First-principles data

1. F10 Ra1 Se2 (C2/c): r²SCAN+rVV10 Bader partial charge averaged over Ra sites 1.82 e, Bader partial charge averaged over Se sites 2.45 e, Bader partial charge averaged over F sites -0.67 e
2. Fr3 H5 K2 (C2/m): r²SCAN+rVV10 minimum K–H interatomic distance 2.84 Å, minimum Fr–H interatomic distance 3.05 Å